When HCrO2 [Pnma, No. 62] is calculated with LDA, the unit-cell volume (16 atoms) is 122.7 Å³.
We ran PBE on fcc copper and found that its unit cell volume (4 atoms) is 47.14 Å³ and its volume per atom is 11.78 Å³.
When In2SnSe [Pmm2, No. 25] is calculated with MACE-MPA-0 (machine-learned potential), the conventional cell volume (4 atoms) is 134.8 Å³.
When Nb4Pd3PtGe4 [Pm, No. 6] is calculated with r2SCAN+SOC, the volume of the conventional unit cell is 190.6 Å³ and the number of formula units Z is 1.